Calculated properties

| Compound | Space group | Functional | Result |
|---|---|---|---|
| SiSe2F5 | C2/m | r2SCAN+rVV10 | plasma frequency 1.69 eV; rms Fermi velocity 3.99 ×10⁵ m/s; resistivity times mean free path 68.2 ×10⁻¹⁶ Ω m²; lowest plasma frequency 0.06 eV; highest plasma frequency 2.93 eV; resistivity times mean free path along best axis 22.8 ×10⁻¹⁶ Ω m² |
| LaPd2Al4Si | P4/nmm | r2SCAN | plasma frequency 4.49 eV; rms Fermi velocity 6.25 ×10⁵ m/s; resistivity times mean free path 16.1 ×10⁻¹⁶ Ω m²; lowest plasma frequency 2.93 eV; highest plasma frequency 5.09 eV; resistivity times mean free path along best axis 12.7 ×10⁻¹⁶ Ω m² |
| Sr2Pd2Ga | Immm | r2SCAN | plasma frequency 3.84 eV; rms Fermi velocity 5.65 ×10⁵ m/s; resistivity times mean free path 21.9 ×10⁻¹⁶ Ω m²; lowest plasma frequency 1.73 eV; highest plasma frequency 5.58 eV; resistivity times mean free path along best axis 11.4 ×10⁻¹⁶ Ω m² |
| Sc4Zr2Sn3C3 | C2/c | r2SCAN | plasma frequency 3.28 eV; rms Fermi velocity 5.03 ×10⁵ m/s; resistivity times mean free path 25.8 ×10⁻¹⁶ Ω m²; lowest plasma frequency 1.53 eV; highest plasma frequency 3.89 eV; resistivity times mean free path along best axis 18.8 ×10⁻¹⁶ Ω m² |
| FeTa4S8 | P63/mmc | r2SCAN | plasma frequency 1.74 eV; rms Fermi velocity 2.40 ×10⁵ m/s; resistivity times mean free path 41.1 ×10⁻¹⁶ Ω m²; lowest plasma frequency 1.41 eV; highest plasma frequency 1.89 eV; resistivity times mean free path along best axis 34.8 ×10⁻¹⁶ Ω m² |
| Y3Rh7P2 | Cmmm | r2SCAN | plasma frequency 3.23 eV; rms Fermi velocity 3.66 ×10⁵ m/s; resistivity times mean free path 18.6 ×10⁻¹⁶ Ω m²; lowest plasma frequency 2.78 eV; highest plasma frequency 3.81 eV; resistivity times mean free path along best axis 13.4 ×10⁻¹⁶ Ω m² |
| CrPt4CuGa2 | P4/mmm | r2SCAN | plasma frequency 3.96 eV; rms Fermi velocity 4.43 ×10⁵ m/s; resistivity times mean free path 16.2 ×10⁻¹⁶ Ω m²; lowest plasma frequency 3.66 eV; highest plasma frequency 4.51 eV; resistivity times mean free path along best axis 13.4 ×10⁻¹⁶ Ω m² |
| YPd5Au2 | I4/mmm | r2SCAN | plasma frequency 3.91 eV; rms Fermi velocity 5.20 ×10⁵ m/s; resistivity times mean free path 19.4 ×10⁻¹⁶ Ω m²; lowest plasma frequency 3.80 eV; highest plasma frequency 3.96 eV; resistivity times mean free path along best axis 18.5 ×10⁻¹⁶ Ω m² |
| Zr8Rh3Cu | P4/mmm | r2SCAN | plasma frequency 3.37 eV; rms Fermi velocity 3.63 ×10⁵ m/s; resistivity times mean free path 16.9 ×10⁻¹⁶ Ω m²; lowest plasma frequency 2.17 eV; highest plasma frequency 3.84 eV; resistivity times mean free path along best axis 13.2 ×10⁻¹⁶ Ω m² |
| Ta2NbRh3 | P4/mmm | r2SCAN | plasma frequency 7.08 eV; rms Fermi velocity 6.48 ×10⁵ m/s; resistivity times mean free path 6.63 ×10⁻¹⁶ Ω m²; lowest plasma frequency 6.81 eV; highest plasma frequency 7.21 eV; resistivity times mean free path along best axis 6.23 ×10⁻¹⁶ Ω m² |
| Mg2Pd8Bi | C2/m | r2SCAN | plasma frequency 3.91 eV; rms Fermi velocity 5.18 ×10⁵ m/s; resistivity times mean free path 18.0 ×10⁻¹⁶ Ω m²; lowest plasma frequency 3.19 eV; highest plasma frequency 4.63 eV; resistivity times mean free path along best axis 13.1 ×10⁻¹⁶ Ω m² |
| Sc4PdPt3 | P4/mmm | r2SCAN | plasma frequency 6.30 eV; rms Fermi velocity 6.98 ×10⁵ m/s; resistivity times mean free path 8.90 ×10⁻¹⁶ Ω m²; lowest plasma frequency 6.28 eV; highest plasma frequency 6.34 eV; resistivity times mean free path along best axis 8.68 ×10⁻¹⁶ Ω m² |
| LiCm2IrO6 | P21/c | r2SCAN | plasma frequency 0.52 eV; rms Fermi velocity 0.98 ×10⁵ m/s; resistivity times mean free path 202 ×10⁻¹⁶ Ω m²; lowest plasma frequency 0.33 eV; highest plasma frequency 0.63 eV; resistivity times mean free path along best axis 158 ×10⁻¹⁶ Ω m² |
| Y2AgSi3 | Imm2 | r2SCAN | plasma frequency 3.76 eV; rms Fermi velocity 5.91 ×10⁵ m/s; resistivity times mean free path 21.7 ×10⁻¹⁶ Ω m²; lowest plasma frequency 3.00 eV; highest plasma frequency 4.40 eV; resistivity times mean free path along best axis 15.6 ×10⁻¹⁶ Ω m² |
| Y5SbSe4 | Immm | r2SCAN+rVV10 | plasma frequency 5.11 eV; rms Fermi velocity 7.35 ×10⁵ m/s; resistivity times mean free path 14.6 ×10⁻¹⁶ Ω m²; lowest plasma frequency 4.43 eV; highest plasma frequency 5.66 eV; resistivity times mean free path along best axis 12.4 ×10⁻¹⁶ Ω m² |
| Sc3Co2 | P-3m1 | r2SCAN | plasma frequency 2.54 eV; rms Fermi velocity 2.56 ×10⁵ m/s; resistivity times mean free path 21.6 ×10⁻¹⁶ Ω m²; lowest plasma frequency 2.46 eV; highest plasma frequency 2.71 eV; resistivity times mean free path along best axis 19.1 ×10⁻¹⁶ Ω m² |
| Ca2Pt3Cu | P63/mmc | r2SCAN | plasma frequency 3.61 eV; rms Fermi velocity 4.50 ×10⁵ m/s; resistivity times mean free path 18.9 ×10⁻¹⁶ Ω m²; lowest plasma frequency 3.06 eV; highest plasma frequency 3.85 eV; resistivity times mean free path along best axis 17.8 ×10⁻¹⁶ Ω m² |
| Ti2CoP | P21/m | r2SCAN | plasma frequency 3.35 eV; rms Fermi velocity 2.92 ×10⁵ m/s; resistivity times mean free path 13.5 ×10⁻¹⁶ Ω m²; lowest plasma frequency 2.68 eV; highest plasma frequency 3.76 eV; resistivity times mean free path along best axis 10.5 ×10⁻¹⁶ Ω m² |
| Zr2NbB6 | P6/mmm | r2SCAN | plasma frequency 6.62 eV; rms Fermi velocity 8.94 ×10⁵ m/s; resistivity times mean free path 10.3 ×10⁻¹⁶ Ω m²; lowest plasma frequency 6.53 eV; highest plasma frequency 6.67 eV; resistivity times mean free path along best axis 10.2 ×10⁻¹⁶ Ω m² |
| EuRh3Ge7 | R-3c | r2SCAN | plasma frequency 1.99 eV; rms Fermi velocity 2.37 ×10⁵ m/s; resistivity times mean free path 37.8 ×10⁻¹⁶ Ω m²; lowest plasma frequency 1.60 eV; highest plasma frequency 2.15 eV; resistivity times mean free path along best axis 31.4 ×10⁻¹⁶ Ω m² |
| Ce5Th3N8 | R-3m | r2SCAN | plasma frequency 3.61 eV; rms Fermi velocity 3.38 ×10⁵ m/s; resistivity times mean free path 18.7 ×10⁻¹⁶ Ω m²; lowest plasma frequency 3.55 eV; highest plasma frequency 3.74 eV; resistivity times mean free path along best axis 17.7 ×10⁻¹⁶ Ω m² |
| TiTa6Ru5 | Cmmm | r2SCAN | plasma frequency 3.34 eV; rms Fermi velocity 3.23 ×10⁵ m/s; resistivity times mean free path 15.8 ×10⁻¹⁶ Ω m²; lowest plasma frequency 2.91 eV; highest plasma frequency 3.92 eV; resistivity times mean free path along best axis 11.7 ×10⁻¹⁶ Ω m² |
| Heusler Ni2ZrGa | - | r2SCAN | plasma frequency 4.27 eV; rms Fermi velocity 3.48 ×10⁵ m/s; resistivity times mean free path 9.93 ×10⁻¹⁶ Ω m² |
| Ca2Rh3PdSb4 | P-4m2 | r2SCAN | plasma frequency 4.24 eV; rms Fermi velocity 5.32 ×10⁵ m/s; resistivity times mean free path 15.5 ×10⁻¹⁶ Ω m²; lowest plasma frequency 2.99 eV; highest plasma frequency 4.74 eV; resistivity times mean free path along best axis 12.1 ×10⁻¹⁶ Ω m² |
| Zr7Ru3 | P63mc | r2SCAN | plasma frequency 1.91 eV; rms Fermi velocity 1.73 ×10⁵ m/s; resistivity times mean free path 25.0 ×10⁻¹⁶ Ω m²; lowest plasma frequency 1.87 eV; highest plasma frequency 1.94 eV; resistivity times mean free path along best axis 24.6 ×10⁻¹⁶ Ω m² |
| NdRh3Si2 | P6/mmm | r2SCAN | plasma frequency 5.05 eV; rms Fermi velocity 8.29 ×10⁵ m/s; resistivity times mean free path 16.6 ×10⁻¹⁶ Ω m²; lowest plasma frequency 2.94 eV; highest plasma frequency 7.70 eV; resistivity times mean free path along best axis 7.75 ×10⁻¹⁶ Ω m² |
| MgAg3Zn8 | P3m1 | r2SCAN | plasma frequency 5.77 eV; rms Fermi velocity 9.79 ×10⁵ m/s; resistivity times mean free path 15.6 ×10⁻¹⁶ Ω m²; lowest plasma frequency 5.16 eV; highest plasma frequency 6.82 eV; resistivity times mean free path along best axis 11.2 ×10⁻¹⁶ Ω m² |
| Pd2PtAg5 | Pbam | r2SCAN | plasma frequency 5.06 eV; rms Fermi velocity 6.75 ×10⁵ m/s; resistivity times mean free path 14.9 ×10⁻¹⁶ Ω m²; lowest plasma frequency 4.61 eV; highest plasma frequency 5.39 eV; resistivity times mean free path along best axis 13.4 ×10⁻¹⁶ Ω m² |
| YSc5In4 | P4/mmm | r2SCAN | plasma frequency 2.67 eV; rms Fermi velocity 3.29 ×10⁵ m/s; resistivity times mean free path 27.4 ×10⁻¹⁶ Ω m²; lowest plasma frequency 0.26 eV; highest plasma frequency 3.26 eV; resistivity times mean free path along best axis 18.3 ×10⁻¹⁶ Ω m² |
| La4Ni2InB6 | R-3m | r2SCAN | plasma frequency 2.21 eV; rms Fermi velocity 3.00 ×10⁵ m/s; resistivity times mean free path 33.3 ×10⁻¹⁶ Ω m²; lowest plasma frequency 2.19 eV; highest plasma frequency 2.22 eV; resistivity times mean free path along best axis 31.9 ×10⁻¹⁶ Ω m² |
| Ba8IrF2 | C2/m | r2SCAN+rVV10 | plasma frequency 1.59 eV; rms Fermi velocity 2.49 ×10⁵ m/s; resistivity times mean free path 52.6 ×10⁻¹⁶ Ω m²; lowest plasma frequency 1.21 eV; highest plasma frequency 2.09 eV; resistivity times mean free path along best axis 32.8 ×10⁻¹⁶ Ω m² |
| niobium arsenide (NbAs) | P-6m2 | r2SCAN | plasma frequency 1.99 eV; rms Fermi velocity 3.87 ×10⁵ m/s; resistivity times mean free path 53.2 ×10⁻¹⁶ Ω m²; lowest plasma frequency 1.69 eV; highest plasma frequency 2.48 eV; resistivity times mean free path along best axis 37.1 ×10⁻¹⁶ Ω m² |